CoRh₂Ir₈ intermetallic [C2/m] by DFT-r2SCAN → elastic stiffness C44 243 GPa, elastic stiffness C55 172 GPa, elastic stiffness C66 240 GPa, elastic stiffness C15 -31.7 GPa, elastic stiffness C25 -1.1 GPa, elastic stiffness C35 34.2 GPa
C₁₆H₁₄CdN₄O₂Se₂ [P2₁/c] by r²SCAN+rVV10 → elastic stiffness C46 2.3 GPa
C54 TiSi₂ [Fddd] by DFT-r2SCAN → elastic stiffness C11 338 GPa, elastic stiffness C12 21.5 GPa, elastic stiffness C13 87.6 GPa, elastic stiffness C22 325 GPa, elastic stiffness C23 25.3 GPa, elastic stiffness C33 430 GPa
ScPdAl₄ intermetallic [Cmcm] by DFT-r2SCAN → elastic stiffness C11 162 GPa, elastic stiffness C12 65.5 GPa, elastic stiffness C13 78.7 GPa, elastic stiffness C22 212 GPa, elastic stiffness C23 76.7 GPa, elastic stiffness C33 129 GPa
Pu(TeO3)2 [P21/c] by DFT-r2SCAN → elastic stiffness C44 34.5 GPa, elastic stiffness C55 25.7 GPa, elastic stiffness C66 24.9 GPa, elastic stiffness C15 3.6 GPa, elastic stiffness C25 3.7 GPa, elastic stiffness C35 -0.7 GPa
Sc3ZrAu4 [R-3m] by DFT-r2SCAN → elastic stiffness C11 169 GPa, elastic stiffness C12 89.8 GPa, elastic stiffness C13 98.2 GPa, elastic stiffness C33 172 GPa, elastic stiffness C44 29.8 GPa, elastic stiffness C14 -12.0 GPa
PdCuAuGa [Pmmm] by DFT-r2SCAN → elastic stiffness C44 18.0 GPa, elastic stiffness C55 49.3 GPa, elastic stiffness C66 68.6 GPa
NH4AlBP2O8(OH) [P21/c] by DFT-r2SCAN → elastic stiffness C44 32.5 GPa, elastic stiffness C55 38.6 GPa, elastic stiffness C66 59.0 GPa, elastic stiffness C15 17.2 GPa, elastic stiffness C25 16.9 GPa, elastic stiffness C35 12.3 GPa
C₄H₃KN₂O₂S [P2/c] by r²SCAN+rVV10 → elastic stiffness C11 84.0 GPa, elastic stiffness C12 14.2 GPa, elastic stiffness C13 18.4 GPa, elastic stiffness C22 26.9 GPa, elastic stiffness C23 16.8 GPa, elastic stiffness C33 46.7 GPa
Sr₃Ag₂Sn₃ intermetallic [Cmcm] by DFT-r2SCAN → elastic stiffness C11 87.2 GPa, elastic stiffness C12 27.5 GPa, elastic stiffness C13 27.9 GPa, elastic stiffness C22 71.7 GPa, elastic stiffness C23 25.0 GPa, elastic stiffness C33 71.1 GPa
Hf2RuIr [Cmcm] by DFT-r2SCAN → elastic stiffness C11 319 GPa, elastic stiffness C12 122 GPa, elastic stiffness C13 153 GPa, elastic stiffness C22 327 GPa, elastic stiffness C23 180 GPa, elastic stiffness C33 321 GPa
CaSnI4 [C2/m] by r²SCAN+rVV10 → elastic stiffness C46 -0.5 GPa
La3RuAu2 [Cmmm] by DFT-r2SCAN → elastic stiffness C44 4.6 GPa, elastic stiffness C55 4.8 GPa, elastic stiffness C66 23.5 GPa
monoclinic NbTe2 [C2/m] by r²SCAN+rVV10 → elastic stiffness C11 51.8 GPa, elastic stiffness C12 27.1 GPa, elastic stiffness C13 22.0 GPa, elastic stiffness C22 101 GPa, elastic stiffness C23 23.8 GPa, elastic stiffness C33 107 GPa
Ni3OF5 [Pmn21] by r²SCAN+U → elastic stiffness C11 231 GPa, elastic stiffness C12 90.3 GPa, elastic stiffness C13 89.2 GPa, elastic stiffness C22 141 GPa, elastic stiffness C23 116 GPa, elastic stiffness C33 141 GPa
ZrNi4P2 [P42/mnm] by DFT-r2SCAN → elastic stiffness C11 306 GPa, elastic stiffness C12 150 GPa, elastic stiffness C13 168 GPa, elastic stiffness C33 330 GPa, elastic stiffness C44 105 GPa, elastic stiffness C66 93.7 GPa
Y₆BS₅ [C2/m] by DFT-r2SCAN → elastic stiffness C44 77.1 GPa, elastic stiffness C55 78.2 GPa, elastic stiffness C66 62.5 GPa, elastic stiffness C15 -20.6 GPa, elastic stiffness C25 21.3 GPa, elastic stiffness C35 0.5 GPa
CuClF10 [P21/c] by r²SCAN+rVV10 → elastic stiffness C11 34.1 GPa, elastic stiffness C12 10.3 GPa, elastic stiffness C13 6.3 GPa, elastic stiffness C22 45.6 GPa, elastic stiffness C23 8.3 GPa, elastic stiffness C33 23.2 GPa
MnMgP₂O₇ [C2] by r²SCAN+U → elastic stiffness C46 0.5 GPa
Mg₈Ir₂Ga intermetallic [C2/m] by DFT-r2SCAN → elastic stiffness C44 44.4 GPa, elastic stiffness C55 12.9 GPa, elastic stiffness C66 44.7 GPa, elastic stiffness C15 -12.6 GPa, elastic stiffness C25 8.5 GPa, elastic stiffness C35 1.6 GPa
Pd₄AuBi intermetallic [C2/m] by DFT-r2SCAN → elastic stiffness C11 203 GPa, elastic stiffness C12 133 GPa, elastic stiffness C13 105 GPa, elastic stiffness C22 201 GPa, elastic stiffness C23 124 GPa, elastic stiffness C33 213 GPa
SrLaAu₃ intermetallic [Cmcm] by DFT-r2SCAN → elastic stiffness C11 70.7 GPa, elastic stiffness C12 31.8 GPa, elastic stiffness C13 52.7 GPa, elastic stiffness C22 114 GPa, elastic stiffness C23 62.9 GPa, elastic stiffness C33 93.4 GPa
C₁₂H₁₁NO₃S₂ [P2₁] by r²SCAN+rVV10 → elastic stiffness C11 14.9 GPa, elastic stiffness C12 8.6 GPa, elastic stiffness C13 5.5 GPa, elastic stiffness C22 18.7 GPa, elastic stiffness C23 9.2 GPa, elastic stiffness C33 14.5 GPa
potassium rhodium fluoride (KRhF₆) [R3̄] by DFT-r2SCAN → elastic stiffness C11 38.3 GPa, elastic stiffness C12 14.2 GPa, elastic stiffness C13 9.1 GPa, elastic stiffness C33 41.6 GPa, elastic stiffness C44 8.1 GPa, elastic stiffness C14 1.2 GPa